DFT results

Task: estimate the r2SCAN+U result for monoclinic CoBiCaO₅ (space group #14).
Answer: electron effective mass m* 1.40 m₀